DFT results

Calculations on Li3SbSe4 [I4/mmm] with mBEEF yield a unit-cell volume (16 atoms) of 328.8 Å³.
Calculations on Co2Pt3Ni3 [Cm] with EAM (force field) yield a unit-cell volume of 198.6 Å³ and a number of atoms in the cell of 16.
With r²SCAN, we obtain for Ag4Zn2Sn [I4/mmm] a unit-cell volume of 253.5 Å³, a number of atoms in the cell of 14 and a volume per atom of 18.11 Å³.
With GGA-PBEsol, we obtain for TiIn [P4/mmm] a unit-cell volume of 36.77 Å³ and a number of formula units Z of 1.